Computed values

compound & space group & theory & average on-site harmonic force constant for zirconium [N/m] & average on-site harmonic force constant for rhodium [N/m] \\
\hline
rhombohedral Zr-Rh compound Zr$_{3}$Rh$_{4}$ & No. 148 & r2SCAN & 142 & 112 \\